crystal, space group, theory, remark, ω_max(Γ) [cm-1]
PbV2O6, C2/m, r²SCAN, without LO-TO splitting, 977
HfMoS2Te2, P-3m1, rVV10, without LO-TO splitting, 279
SrScZn2Ga2, P-3m1, SevenNet-l3i5 (machine-learned potential), without LO-TO splitting, 193
YLuTa2N4O2, Fmm2, MACE-MPA-0+D3(BJ) (machine-learned potential), without LO-TO splitting, 958
ordered In0.5Ga0.5Sb, Pmc21, r²SCAN, without LO-TO splitting, 210
Cr3Fe5, Cmmm, PET-OMat-S (machine-learned potential), without LO-TO splitting, 291
BaCaOSe, P63mc, LC-ωPBE, without LO-TO splitting, 560
PtNiCu2, I-4m2, GGA-PBEsol, without LO-TO splitting, 250